Simulation summary

ScCu2GaO4 (space group P-3m1) was studied in DFT (r2SCAN), where its formation energy equals -2.02 eV/atom.
TaRe2MoP4 (space group P3m1) was studied in PET-OMAD-S (machine-learned potential), where its formation energy equals -0.56 eV/atom.